Q: What does HSE06 with spin–orbit coupling give for SrIn2 (P63/mmc)?
A: The intrinsic thermopower at 300 K with a scattering rate proportional to the density of states is -6 μV/K.

Q: What does r2SCAN with spin–orbit coupling give for Y3Rh9Sn3Si2 (P-62m, No. 189) (remark: The undoped crystal's own electrons and holes change the coefficient by 10 μV/K or more up to 10²¹ per cm³ at 300 K, up to 10²¹ at 600 K and up to 10²¹ at 900 K, and the second set's often at heavier doping and lower temperature too. Those values, of which some even have their sign reversed, hang on the overlap, and on giving electrons and holes the same relaxation time. HSE06 gives these bands no gap)?
A: The intrinsic thermopower at 300 K with a scattering rate proportional to the density of states is 16 μV/K, the intrinsic thermopower at 600 K with a scattering rate proportional to the density of states is 19 μV/K and the intrinsic thermopower at 900 K with a scattering rate proportional to the density of states is 17 μV/K.

Task: estimate the r2SCAN with spin–orbit coupling result for Bi3InO7 (C2221, No. 20) (remark: The undoped crystal's own electrons and holes change the coefficient by 10 μV/K or more up to 10¹⁹ per cm³ at 300 K, up to 10²⁰ at 600 K and up to 10²¹ at 900 K, and the second set's often at heavier doping and lower temperature too. Those values, of which some even have their sign reversed, hang on the gap, and on giving electrons and holes the same relaxation time. r2SCAN usually makes a gap too narrow. HSE06 gives these bands a gap of 0.39 eV).
Answer: intrinsic thermopower at 300 K with a scattering rate proportional to the density of states -228 μV/K, intrinsic thermopower at 600 K with a scattering rate proportional to the density of states -32 μV/K and intrinsic thermopower at 900 K with a scattering rate proportional to the density of states 61 μV/K

Task: estimate the HSE06 result for half-Heusler HoPdBi.
Answer: intrinsic thermopower at 300 K with a scattering rate proportional to the density of states -247 μV/K, intrinsic thermopower at 600 K with a scattering rate proportional to the density of states -98 μV/K and intrinsic thermopower at 900 K with a scattering rate proportional to the density of states -3 μV/K

Q: What does r2SCAN with spin–orbit coupling give for C14H6AgN7O3 (Cm, No. 8)?
A: The intrinsic thermopower at 900 K with a scattering rate proportional to the density of states is 704 μV/K.

Q: What does HSE06 with spin–orbit coupling give for LaTeF (P63/mmc, No. 194)?
A: The intrinsic thermopower at 900 K with a scattering rate proportional to the density of states is -611 μV/K.

Task: estimate the r2SCAN with spin–orbit coupling result for GaAl2P3 (Cc, No. 9).
Answer: intrinsic thermopower at 900 K with a scattering rate proportional to the density of states -672 μV/K

Task: estimate the r2SCAN with spin–orbit coupling result for HfCuGe (I4/mmm) (remark: The undoped crystal's own electrons and holes change the coefficient by 10 μV/K or more up to 10²¹ per cm³ at 300 K, up to 10²¹ at 600 K and up to 10²¹ at 900 K, and the second set's often at heavier doping and lower temperature too. Those values hang on the overlap, and on giving electrons and holes the same relaxation time. HSE06 gives these bands no gap).
Answer: intrinsic thermopower at 300 K with a scattering rate proportional to the density of states -3 μV/K, intrinsic thermopower at 600 K with a scattering rate proportional to the density of states -8 μV/K and intrinsic thermopower at 900 K with a scattering rate proportional to the density of states -11 μV/K

Q: What does r2SCAN with spin–orbit coupling give for ZnInGaO4 (Cmcm, No. 63)?
A: The intrinsic thermopower at 900 K with a scattering rate proportional to the density of states is -850 μV/K.

Task: estimate the HSE06 with spin–orbit coupling result for SbTeI (C2/m).
Answer: intrinsic thermopower at 600 K with a scattering rate proportional to the density of states -839 μV/K and intrinsic thermopower at 900 K with a scattering rate proportional to the density of states -568 μV/K

Q: What does r2SCAN with spin–orbit coupling give for HfTi2Pd4As4 (Pm, No. 6) (remark: The undoped crystal's own electrons and holes change the coefficient by 10 μV/K or more up to 10²⁰ per cm³ at 300 K, up to 10²¹ at 600 K and up to 10²¹ at 900 K, and the second set's often at heavier doping and lower temperature too. Those values, of which some even have their sign reversed, hang on the overlap, and on giving electrons and holes the same relaxation time. r2SCAN can close a real gap. HSE06 gives these bands no gap)?
A: The intrinsic thermopower at 300 K with a scattering rate proportional to the density of states is 27 μV/K, the intrinsic thermopower at 600 K with a scattering rate proportional to the density of states is 39 μV/K and the intrinsic thermopower at 900 K with a scattering rate proportional to the density of states is 48 μV/K.

Task: estimate the r2SCAN with spin–orbit coupling result for CuCd2GaSe4 (I-42m, No. 121) (remark: The undoped crystal's own electrons and holes change the coefficient by 10 μV/K or more up to 10¹⁸ per cm³ at 600 K and up to 10¹⁹ at 900 K, and the second set's often at heavier doping and lower temperature too. Those values, of which some even have their sign reversed, hang on the gap, and on giving electrons and holes the same relaxation time. r2SCAN usually makes a gap too narrow. HSE06 gives these bands a gap of 1.29 eV).
Answer: intrinsic thermopower at 300 K with a scattering rate proportional to the density of states -901 μV/K, intrinsic thermopower at 600 K with a scattering rate proportional to the density of states -421 μV/K and intrinsic thermopower at 900 K with a scattering rate proportional to the density of states -258 μV/K

Q: What does r2SCAN with spin–orbit coupling give for BaTeS2 (Imm2, No. 44) (remark: The undoped crystal's own electrons and holes change the coefficient by 10 μV/K or more up to 10¹⁸ per cm³ at 900 K, and the second set's often at heavier doping and lower temperature too. Those values hang on the gap, and on giving electrons and holes the same relaxation time. r2SCAN usually makes a gap too narrow. HSE06 gives these bands a gap of 1.64 eV)?
A: The intrinsic thermopower at 600 K with a scattering rate proportional to the density of states is 661 μV/K and the intrinsic thermopower at 900 K with a scattering rate proportional to the density of states is 404 μV/K.

Q: What does r2SCAN with spin–orbit coupling give for Zn(NH3)2Se4 (P21, No. 4) (remark: The undoped crystal's own electrons and holes change the coefficient by 10 μV/K or more up to 10¹⁸ per cm³ at 900 K, and the second set's often at heavier doping and lower temperature too. Those values hang on the gap, and on giving electrons and holes the same relaxation time. r2SCAN usually makes a gap too narrow. HSE06 gives these bands a gap of 1.80 eV)?
A: The intrinsic thermopower at 600 K with a scattering rate proportional to the density of states is -960 μV/K and the intrinsic thermopower at 900 K with a scattering rate proportional to the density of states is -702 μV/K.

Task: estimate the r2SCAN with spin–orbit coupling result for MgSb4Te7 (P-3m1, No. 164) (remark: The undoped crystal's own electrons and holes change the coefficient by 10 μV/K or more up to 10¹⁸ per cm³ at 300 K, up to 10¹⁹ at 600 K and up to 10²⁰ at 900 K, and the second set's often at heavier doping and lower temperature too. Those values, of which some even have their sign reversed, hang on the gap, and on giving electrons and holes the same relaxation time. r2SCAN can close a real gap. HSE06 gives these bands a gap of 0.12 eV).
Answer: intrinsic thermopower at 600 K with a scattering rate proportional to the density of states -17 μV/K

Task: estimate the HSE06 with spin–orbit coupling result for La2GeI2 (P-3m1, No. 164).
Answer: intrinsic thermopower at 300 K with a scattering rate proportional to the density of states -610 μV/K, intrinsic thermopower at 600 K with a scattering rate proportional to the density of states -444 μV/K and intrinsic thermopower at 900 K with a scattering rate proportional to the density of states -344 μV/K

Task: estimate the r2SCAN with spin–orbit coupling result for ScNbCo2Bi2 (Pmn21) (remark: The undoped crystal's own electrons and holes change the coefficient by 10 μV/K or more up to 10¹⁹ per cm³ at 900 K, and the second set's often at heavier doping and lower temperature too. Those values hang on the gap, and on giving electrons and holes the same relaxation time. HSE06 gives these bands a gap of 1.01 eV).
Answer: intrinsic thermopower at 600 K with a scattering rate proportional to the density of states 406 μV/K and intrinsic thermopower at 900 K with a scattering rate proportional to the density of states 181 μV/K

Task: estimate the r2SCAN with spin–orbit coupling result for AsTeS2 (P1, No. 1) (remark: The undoped crystal's own electrons and holes change the coefficient by 10 μV/K or more up to 10¹⁸ per cm³ at 900 K, and the second set's often at heavier doping and lower temperature too. Those values hang on the gap, and on giving electrons and holes the same relaxation time. r2SCAN usually makes a gap too narrow. HSE06 gives these bands a gap of 1.45 eV).
Answer: intrinsic thermopower at 600 K with a scattering rate proportional to the density of states -689 μV/K and intrinsic thermopower at 900 K with a scattering rate proportional to the density of states -496 μV/K

Q: What does r2SCAN with spin–orbit coupling give for triclinic Ag2Mo2O7?
A: The intrinsic thermopower at 900 K with a scattering rate proportional to the density of states is -414 μV/K.

Q: What does r2SCAN with spin–orbit coupling give for IrSF (P3m1) (remark: The undoped crystal's own electrons and holes change the coefficient by 10 μV/K or more up to 10¹⁸ per cm³ at 900 K, and the second set's often at heavier doping and lower temperature too. Those values hang on the gap, and on giving electrons and holes the same relaxation time. r2SCAN usually makes a gap too narrow. HSE06 gives these bands a gap of 1.90 eV)?
A: The intrinsic thermopower at 600 K with a scattering rate proportional to the density of states is 807 μV/K and the intrinsic thermopower at 900 K with a scattering rate proportional to the density of states is 503 μV/K.

Q: What does r2SCAN with spin–orbit coupling give for CuPSe4 (C2/c, No. 15) (remark: The undoped crystal's own electrons and holes change the coefficient by 10 μV/K or more up to 10¹⁸ per cm³ at 600 K and up to 10²⁰ at 900 K, and the second set's often at heavier doping and lower temperature too. Those values, of which some even have their sign reversed, hang on the gap, and on giving electrons and holes the same relaxation time. r2SCAN usually makes a gap too narrow. HSE06 gives these bands a gap of 1.24 eV)?
A: The intrinsic thermopower at 600 K with a scattering rate proportional to the density of states is -490 μV/K and the intrinsic thermopower at 900 K with a scattering rate proportional to the density of states is -359 μV/K.

Task: estimate the r2SCAN with spin–orbit coupling result for YbZn2As2 (P-3m1, No. 164) (remark: The undoped crystal's own electrons and holes change the coefficient by 10 μV/K or more up to 10²¹ per cm³ at 300 K, up to 10²¹ at 600 K and up to 10²¹ at 900 K, and the second set's often at heavier doping and lower temperature too. Those values, of which some even have their sign reversed, hang on the overlap, and on giving electrons and holes the same relaxation time. r2SCAN can close a real gap. HSE06 gives these bands a gap of 0.55 eV; The holes are so heavy that they may hop rather than move in bands, which the calculation assumes).
Answer: intrinsic thermopower at 300 K with a scattering rate proportional to the density of states -106 μV/K, intrinsic thermopower at 600 K with a scattering rate proportional to the density of states -60 μV/K and intrinsic thermopower at 900 K with a scattering rate proportional to the density of states -53 μV/K

Task: estimate the r2SCAN with spin–orbit coupling result for Li2IrGa (F-43m) (remark: The undoped crystal's own electrons and holes change the coefficient by 10 μV/K or more up to 10²¹ per cm³ at 300 K, up to 10²¹ at 600 K and up to 10²¹ at 900 K, and the second set's often at heavier doping and lower temperature too. Those values, of which some even have their sign reversed, hang on the overlap, and on giving electrons and holes the same relaxation time. HSE06 gives these bands no gap).
Answer: intrinsic thermopower at 300 K with a scattering rate proportional to the density of states -6 μV/K, intrinsic thermopower at 600 K with a scattering rate proportional to the density of states -12 μV/K and intrinsic thermopower at 900 K with a scattering rate proportional to the density of states -17 μV/K

Q: What does HSE06 with spin–orbit coupling give for Ge2Sb2Te5 (Cm, No. 8)?
A: The intrinsic thermopower at 300 K with a scattering rate proportional to the density of states is -53 μV/K, the intrinsic thermopower at 600 K with a scattering rate proportional to the density of states is -52 μV/K and the intrinsic thermopower at 900 K with a scattering rate proportional to the density of states is -52 μV/K.

Task: estimate the HSE06 with spin–orbit coupling result for MgCd4O5 (I-4).
Answer: intrinsic thermopower at 900 K with a scattering rate proportional to the density of states -863 μV/K

Task: estimate the r2SCAN with spin–orbit coupling result for CaSn4Se5 (Immm) (remark: The undoped crystal's own electrons and holes change the coefficient by 10 μV/K or more up to 10¹⁸ per cm³ at 300 K, up to 10¹⁹ at 600 K and up to 10¹⁹ at 900 K, and the second set's often at heavier doping and lower temperature too. Those values hang on the gap, and on giving electrons and holes the same relaxation time. r2SCAN usually makes a gap too narrow. HSE06 gives these bands a gap of 0.23 eV).
Answer: intrinsic thermopower at 300 K with a scattering rate proportional to the density of states 201 μV/K, intrinsic thermopower at 600 K with a scattering rate proportional to the density of states 126 μV/K and intrinsic thermopower at 900 K with a scattering rate proportional to the density of states 91 μV/K

Q: What does HSE06 with spin–orbit coupling give for SiSe (Cmc21, No. 36)?
A: The intrinsic thermopower at 600 K with a scattering rate proportional to the density of states is -526 μV/K and the intrinsic thermopower at 900 K with a scattering rate proportional to the density of states is -341 μV/K.

Task: estimate the HSE06 with spin–orbit coupling result for MoS2 (P-6m2, No. 187).
Answer: intrinsic thermopower at 900 K with a scattering rate proportional to the density of states 453 μV/K

Task: estimate the HSE06 with spin–orbit coupling result for Ba2SrCaSb2O (Immm, No. 71).
Answer: intrinsic thermopower at 600 K with a scattering rate proportional to the density of states -275 μV/K and intrinsic thermopower at 900 K with a scattering rate proportional to the density of states -203 μV/K

Task: estimate the r2SCAN with spin–orbit coupling result for ZrGeTe (P4/nmm) (remark: The undoped crystal's own electrons and holes change the coefficient by 10 μV/K or more up to 10²¹ per cm³ at 300 K, up to 10²¹ at 600 K and up to 10²¹ at 900 K, and the second set's often at heavier doping and lower temperature too. Those values, of which some even have their sign reversed, hang on the overlap, and on giving electrons and holes the same relaxation time. r2SCAN can close a real gap. HSE06 gives these bands no gap).
Answer: intrinsic thermopower at 600 K with a scattering rate proportional to the density of states 12 μV/K and intrinsic thermopower at 900 K with a scattering rate proportional to the density of states 17 μV/K

Q: What does r2SCAN with spin–orbit coupling give for cinnabar-type HgSe (remark: The undoped crystal's own electrons and holes change the coefficient by 10 μV/K or more up to 10¹⁸ per cm³ at 900 K, and the second set's often at heavier doping and lower temperature too. Those values hang on the gap, and on giving electrons and holes the same relaxation time. r2SCAN usually makes a gap too narrow. HSE06 gives these bands a gap of 1.40 eV)?
A: The intrinsic thermopower at 600 K with a scattering rate proportional to the density of states is -880 μV/K and the intrinsic thermopower at 900 K with a scattering rate proportional to the density of states is -602 μV/K.

Q: What does HSE06 with spin–orbit coupling give for BiSbS3 (Pnma, No. 62)?
A: The intrinsic thermopower at 900 K with a scattering rate proportional to the density of states is -751 μV/K.